First-principles data

- orthorhombic Ca4AlSi3 (space group Imm2, orthorhombic): GGA-PBEsol unit cell volume (16 atoms) 386.2 Å³
- monoclinic Bi2Sb2Se3Te3 (space group Cm, monoclinic): PET-MAD-S 1.6+D3(BJ) (machine-learned potential) unit cell volume 618.4 Å³, number of atoms in the cell 20, volume per atom 30.92 Å³